C₂CsCu (No. 123) by HISS+SOC → cell volume V (Z = 1) 113.9 Å³
WCl4 (P21/c) by r2SCAN+U+rVV10 → conventional cell volume (10 atoms) 237.7 Å³